DFT results

According to rev-vdW-DF2, TiSnSSe3 in Pm has an average DOS within approximately ±0.2 eV of the Fermi level of 0.263 states/eV per atom.
According to DFT-r2SCAN, Bi2Sr2O7 in Imma has an E_hull of 0.0 meV/atom, a cohesion energy of 4.42 eV/atom, a theoretical density of 7.03 g/cc and a formation energy with SOC of -1.789 eV/atom.
At the DFT-HSE06 level, magnesium at the yttrium position in Al7YN8 in Cm (remark: further charges may be stable) shows a (-/0) level relative to the valence band maximum of 0.62 eV and a (-/0) level's depth below the conduction band minimum of 3.91 eV.
According to DFT-r2SCAN, sulfur at the oxygen position complexed with hafnium at the gallium position in β-Ga2O3 in C2/m (remark: Hf_Ga–S_O(+5) may not be converged; the host may rearrange around Hf_Ga–S_O(+5)) has a (3+/5+) level relative to the valence band maximum of 0.01 eV.
According to DFT-r2SCAN, Hf3Zr4Fe2 in P-1 has a worst-axis resistivity scaling figure of merit ρ0 × λ of 30.2 ×10⁻¹⁶ Ω m².
According to DFT-r2SCAN, GaAlCr6N2 in Fm-3m has a minimum optical phonon frequency ω_min at the Γ point (imaginary modes negative) of 134.1 1/cm.
According to DFT-HSE06, CuNiZn2Si in P2/m has a mean atomic volume of 13.6 Å^3/atom.
At the DFT-r2SCAN level, Ru5VHf4 in P4/mmm shows a magnitude of ms(V) with SOC of 1.12 μB.
According to r2SCAN+rVV10, Pd5TiSi in P4/mmm has an E_f of -0.69 eV/atom.
At the r2SCAN+rVV10 level, AgBO2 in C2/c shows an incompressibility of 94 GPa.
According to r2SCAN shifted to the HSE06 gap with spin–orbit coupling, BiAgRb2 in Cmcm has a computed energy difference ΔE (absorption onset minus band gap) of 0.39 eV, an energy at which direct absorption first reaches 10 per micrometre of 1.87 eV, a coefficient of direct absorption for 589 nm light of 28 per μm and a maximum theoretical PV efficiency for a 0.5-micrometer-thick absorber (direct absorption only) of 22.3 %.
At the DFT-r2SCAN level, amorphous ZnO-Ga2O3 (molar ratio 88.3:11.7) (remark: a learned potential made the glass) shows a DC dielectric constant of 12.201.
At the DFT-r2SCAN level, Ga5Au4Y2 in Fmmm shows an E_f of -0.53 eV/atom.
At the DFT-r2SCAN level, MgGe2Se3 in Immm shows a mean Bader charge on magnesium atoms of 1.67 e, a mean Bader charge on germanium atoms of 0.75 e and a mean Bader charge on selenium atoms of -1.06 e.
At the r2SCAN+U level, Np2K3O5F2 in Cmcm shows an E_hull of 70 meV/atom and a theoretical density of 5.60 g/cc.
At the DFT-r2SCAN level, the (110) surface of Zn2Ti3O8 in P-4 shows an E_surf of 0.96 J/m2.
At the DFT-r2SCAN level, CrTaP in P-62m shows an electronic density of states N(EF) with SO coupling of 0.49 per eV per atom and a spin-orbit-corrected cohesive energy E_coh of 5.46 eV/atom.
According to r2SCAN, of the electrons alone, at long wavelengths, Cd2KBr5 in P21/m has an optical birefringence of 0.076 and a n of 1.806.
At the GFN1-xTB (tight binding) level, Sn3Si5 in Pmm2 shows a VRH shear modulus G of 25.96 GPa, a Young's modulus (Voigt–Reuss–Hill average) of 69.77 GPa, an isotropic Poisson ratio (VRH) of 0.344, a Vickers hardness HV from an empirical formula of 3.920 GPa, a longitudinal sound speed in the polycrystalline material of 5.194 km/s and a S-wave velocity of the polycrystalline material of 2.533 km/s.
At the DFT-r2SCAN level, Ca2SrF6 in I4/mmm (absolute temperature 600 K) shows a lattice thermal conductivity κL of 2.9 W/(m K), an isotopically pure lattice thermal conductivity of 2.9 W/(m K), a lattice thermal conductivity including grain-boundary scattering (100 nm grains) of 2.5 W/(m K), a phonon thermal diffusivity of 1.0 mm²/s, an isochoric heat capacity per unit volume of 2.80 MJ/(m³ K) and a specific-heat-weighted anharmonic phonon linewidth in percent of frequency of 7.3.
At the DFT-r2SCAN level, BiScO3 in R3m shows an elastic constant C11 of 187 GPa, an elastic constant C12 of 83.0 GPa, an elastic constant C13 of 41.9 GPa, an elastic constant C33 of 133 GPa, an elastic constant C44 of 28.7 GPa and an elastic constant C14 of -6.9 GPa.
At the DFT-r2SCAN level, Y2MgF8 in C2/m shows an ε_inf of 2.26, an ionic dielectric constant of 6.03, a n of 1.50, an optical birefringence of 0.037, an optical reflectivity at photon energies below Eg of 0.040 and an αe of 10.0 Å³ per formula unit.
According to rev-vdW-DF2, perovskite MgKF3 (remark: the highest polar mode's) has an ωTO(Γ) of 458 1/cm.
At the DFT-r2SCAN level, GaFe2Zr2 in P4/mbm shows an unscreened Drude plasma frequency ħω_p of 3.62 eV, a minimum unscreened ħω_p over polarizations of 3.19 eV, an energy of the lowest plasmon mode of 16.17 eV, an opaque-surface solar absorptance α_sol of 41 %, a visible light transmission (VLT) through a 10 nm film of 19 % and a width of the hyperbolic frequency range of 0.00 eV.